First-principles data

Crystal	Symmetry	Case	Theory	Remark	Result	measured
CrIr3	Pm-3m, #221	-	HSE06 hybrid DFT	doubtful	D(E) averaged from about 0.2 eV below to about 0.2 eV above EF 0.505 states/eV per atom; spin polarization P close to the Fermi level 38.07 %; maximum site-projected spin moment 3.008 μB	-
Na2CdSbH	P4/mmm, #123	-	HSE06 hybrid DFT	-	D(E) averaged from about 0.2 eV below to about 0.2 eV above EF 0.110 states/eV per atom	-
A15 Nb3Si	Pm-3n, #223	uniaxially strained by +2.4% along [001]	MN15-L	-	D(E) averaged from about 0.2 eV below to about 0.2 eV above EF 1.152 states/eV per atom	-
Ta3NbC2	Pm, #6	-	N12	-	D(E) averaged from about 0.2 eV below to about 0.2 eV above EF 0.259 states/eV per atom	-
Cu3PS4	P-43m, #215	-	DFT-LDA	-	D(E) averaged from about 0.2 eV below to about 0.2 eV above EF 0.134 states/eV per atom	-
rock salt ZrN	-	uniaxially strained by +3% along [111]	HSE06 hybrid DFT	-	D(E) averaged from about 0.2 eV below to about 0.2 eV above EF 0.285 states/eV per atom; avg. Fermi velocity vF 11.40 10⁵ m/s	-
Ti3Co4Ag	R-3m, #166	-	r2SCAN meta-GGA	-	D(E) averaged from about 0.2 eV below to about 0.2 eV above EF 0.755 states/eV per atom; Hill-averaged shear modulus GH 52.37 GPa; aggregate Young's modulus Y (VRH) 144.0 GPa; C11 294.6 GPa; C12 157.1 GPa; C13 134.6 GPa	-
ZrRhCuSi2(100) surface	I-4m2, #119	t_film = 5.6 Å	HISS	-	D(E) averaged from about 0.2 eV below to about 0.2 eV above EF 0.615 states/eV per atom	-
Sr2Li2SiGe	P4mm, #99	-	DFT (PBEsol)	-	D(E) averaged from about 0.2 eV below to about 0.2 eV above EF 0.617 states/eV per atom; Hill-averaged shear modulus GH 22.88 GPa; aggregate Young's modulus Y (VRH) 56.62 GPa; C11 72.20 GPa; C12 16.85 GPa; C13 22.97 GPa	-
HfTaGa	P4/nmm, #129	-	HSE12s	-	D(E) averaged from about 0.2 eV below to about 0.2 eV above EF 0.572 states/eV per atom	-
LaPt4CuGa2	R-3m, #166	-	HSE06 hybrid DFT	-	D(E) averaged from about 0.2 eV below to about 0.2 eV above EF 0.324 states/eV per atom	-
Be2Ge2BiSb3	C2	on the lattice of Be2Si2BiSb3	rev-vdW-DF2	-	D(E) averaged from about 0.2 eV below to about 0.2 eV above EF 0.035 states/eV per atom	-
La2Ni4CuSi3	P-4m2, #115	-1.5% biaxial strain parallel to (110)	DFT (PBEsol)	-	D(E) averaged from about 0.2 eV below to about 0.2 eV above EF 0.675 states/eV per atom; strain energy per atom 1.954 meV per atom; mean in-plane stress (negative in compression) -1.607 GPa	-
YVGe(100) surface	P4/nmm, #129	t_film = 5.8 Å	DFT (PBEsol)	-	D(E) averaged from about 0.2 eV below to about 0.2 eV above EF 0.960 states/eV per atom; spin polarization P close to the Fermi level -20.94 %; maximum site-projected spin moment 0.530 μB	-
LaSi3	Pmmn	-	r2SCAN+SOC	-	D(E) averaged from about 0.2 eV below to about 0.2 eV above EF 0.418 states/eV per atom	-
Au4Ge	I-42m, #121	-	HSE06 hybrid DFT	-	D(E) averaged from about 0.2 eV below to about 0.2 eV above EF 0.083 states/eV per atom	-
MnAl	Pm-3m	+1.6% biaxial strain in the (110) plane	optPBE-vdW	-	D(E) averaged from about 0.2 eV below to about 0.2 eV above EF 1.061 states/eV per atom; avg. Fermi velocity vF 2.508 10⁵ m/s; spin polarization P close to the Fermi level -80.53 %; maximum site-projected spin moment 1.861 μB; strain energy per atom 4.201 meV per atom; mean in-plane stress (negative in compression) 3.002 GPa	unstrained MnAl (τ, P4/mmm): ordered moment 1.94 μB (for Mn)
CuIn2Bi	R3m, #160	-	HSE06 hybrid DFT	-	D(E) averaged from about 0.2 eV below to about 0.2 eV above EF 0.370 states/eV per atom; avg. Fermi velocity vF 10.46 10⁵ m/s	-
RhCoCu2Al6(11-20) surface	P3m1, #156	t_film = 4.1 Å	DFT (PBEsol)	doubtful	D(E) averaged from about 0.2 eV below to about 0.2 eV above EF 0.640 states/eV per atom	-
InPb	P4/mmm, #123	keeping the InSn lattice	HSE06 hybrid DFT	-	D(E) averaged from about 0.2 eV below to about 0.2 eV above EF 0.419 states/eV per atom; avg. Fermi velocity vF 12.62 10⁵ m/s	-
CV2	P-3m1, #164	+2% biaxial strain parallel to (11-20)	DFT (PBEsol)	-	D(E) averaged from about 0.2 eV below to about 0.2 eV above EF 0.522 states/eV per atom; avg. Fermi velocity vF 2.052 10⁵ m/s; strain energy per atom 12.94 meV per atom; mean in-plane stress (negative in compression) 9.483 GPa	-
Au2Ag3	R-3m, #166	keeping the Ni2Ag3 lattice	HSE12s	-	D(E) averaged from about 0.2 eV below to about 0.2 eV above EF 0.218 states/eV per atom	-
LaMnO3	P4/mbm, #127	-	DFT (PBEsol)	-	D(E) averaged from about 0.2 eV below to about 0.2 eV above EF 0.245 states/eV per atom; spin polarization P close to the Fermi level -21.36 %; maximum site-projected spin moment 3.007 μB	LaMnO3 (orthorhombic, Pnma): ordered moment 3.7 μB (for Mn, 4.2 K)
CaPd4In2	P42/mnm	(100) surface, 11.7 Å film	optB88-vdW	-	D(E) averaged from about 0.2 eV below to about 0.2 eV above EF 0.410 states/eV per atom	-